r²SCAN run on orthorhombic AgZn4 [#71] finished: conventional cell volume = 148.2 Å³, number of formula units Z = 2, volume per atom = 14.82 Å³
PBE run on GaAlNP [P3m1] finished: conventional cell volume = 61.81 Å³, number of formula units Z = 1, volume per atom = 15.45 Å³
r2SCAN+rVV10 run on monoclinic O5Pb2Zr [#11] finished: conventional cell volume (32 atoms) = 453.1 Å³, volume per atom = 14.16 Å³
LDA run on tetragonal AlCuRu2 [#119] finished: conventional cell volume = 102.2 Å³, number of atoms in the cell = 8
HSE06+D3(BJ) run on trigonal Pt2S4Se2Sn [#156] finished: conventional cell volume (Z = 1) = 174.4 Å³
PBEsol run on tetragonal Cd4Sr [#139] finished: conventional cell volume (10 atoms) = 257.1 Å³, volume per atom = 25.71 Å³
PBEsol+D3(BJ)+U run on Dy2CuAu [Fm-3m] finished: conventional cell volume (16 atoms) = 325.3 Å³, volume per atom = 20.33 Å³
PET-OMat-S+D3(BJ) (machine-learned potential) run on β-NOTa [#14] finished: conventional cell volume = 128.3 Å³, number of atoms in the cell = 12
mBEEF run on InAlGa2SbAs3 [Pmm2] finished: conventional cell volume (8 atoms) = 206.6 Å³
r²SCAN run on cubic PtSiTi [#216] finished: conventional cell volume = 202.3 Å³, number of formula units Z = 4
PET-OMAD-S (machine-learned potential) run on orthorhombic Al8Ta2TiW [#44] finished: conventional cell volume = 371.9 Å³, number of atoms in the cell = 24
r²SCAN run on La6PtSn2 [P-62m] finished: conventional cell volume = 290.3 Å³, number of atoms in the cell = 9
r²SCAN run on monoclinic ScSe2 [#12] finished: conventional cell volume (12 atoms) = 293.6 Å³
r²SCAN run on tetragonal BiOPSr4 [#107] finished: conventional cell volume = 413.1 Å³, number of atoms in the cell = 14
PBEsol run on rhombohedral FeO3P [#160] finished: conventional cell volume (hexagonal axes) = 188.1 Å³, number of atoms in the cell = 15
WC run on tetragonal Pt2Ta [#139] finished: conventional cell volume (Z = 2) = 95.79 Å³, volume per atom = 15.97 Å³
PBEsol run on Sc2Co3Cu4 [Fmmm] finished: conventional cell volume (36 atoms) = 461.6 Å³
MACE-MPA-0+D3(BJ) (machine-learned potential) run on CsI2 [C2/m] finished: conventional cell volume (12 atoms) = 644.3 Å³
MACE-MPA-0 (machine-learned potential) run on TiNb3Co8 [P-4m2] finished: conventional cell volume (12 atoms) = 152.5 Å³
SevenNet-0 (machine-learned potential) run on vacancy-ordered double perovskite Rb2TiCl6 [Fm-3m] finished: conventional cell volume (Z = 4) = 1076 Å³, volume per atom = 29.90 Å³
PBE run on tetragonal Mg2Pt [#140] finished: conventional cell volume = 471.1 Å³, number of formula units Z = 8
SCAN run on TiIrAl5 [P4/mmm] finished: conventional cell volume = 111.8 Å³, number of atoms in the cell = 7
PBE run on ZrPdAuZn [P4/nmm] finished: conventional cell volume = 139.6 Å³, number of atoms in the cell = 8
HSE06 run on Cd2Ta2O7 [Fd-3m] finished: conventional cell volume = 1123 Å³, number of formula units Z = 8